First-principles data

DFT (r2SCAN) gives Fe₇RuO₁₂ (space group P1) (remark: hardly tested for such a crystal) a self-consistent bound on the energy product in r2SCAN of 10 kJ/m³.